DFT results

[hybrid DFT (HSE06)] SnGe₃O₈ (space group Immm), Sb at the Ge position, Wyck. 4f, x/a = 0.25, y/b = 0.5, z/c = 0 (remark: further charges may be stable): donor level (+/0) above E_v = 3.28 eV, donor level (+/0) below E_c = 0.02 eV
[r²SCAN+rVV10] Ag5Br4Cl2 (space group C2/m): silver 4d density of states at the Fermi energy per eV per silver atom = 0.52, bromine 4p density of states at the Fermi energy per eV per bromine atom = 0.86, chlorine 3p density of states at the Fermi energy per eV per chlorine atom = 0.37
[r²SCAN+SOC] WCaBa₂N₄ (space group Fddd), CB electrons: Seebeck coefficient (1e+18 cm⁻³ doping, 300 K) = -591 uV/K, Seebeck coefficient (1e+19 cm⁻³ doping, 300 K) = -394 uV/K, Seebeck coefficient (1e+20 cm⁻³ doping, 300 K) = -208 uV/K, Seebeck coefficient (1e+21 cm⁻³ doping, 300 K) = -73 uV/K
[r²SCAN+U+rVV10] SnMnAg₂Br₆ (space group R3̄): in-plane (ab) hole effective mass = 2.5 m₀, hole effective mass along [001] = 2.3 m₀